Simulation summary

1. Ga$_2$PtPr [Cmcm]: r²SCAN volume of the unit cell 320.0 Å³, number of formula units Z 4
2. Ni3SnSe2S2 [C2]: r²SCAN unit-cell volume (16 atoms) 314.6 Å³
3. ordered Hg$_{0.5}$Cd$_{0.5}$Te [P$\bar{4}$m2]: revPBE+D3(BJ) cell volume 138.5 Å³, number of atoms in the cell 4
4. CaScCH [P6$_3$mc]: r²SCAN volume of the conventional unit cell 127.8 Å³, number of formula units Z 2